{"formula": "magnesium rhodium tungsten oxide Mg3RhW4O16", "sg": "P-1", "xc": "r2SCAN+U", "magnetic moment [μB/formula unit]": 0.00}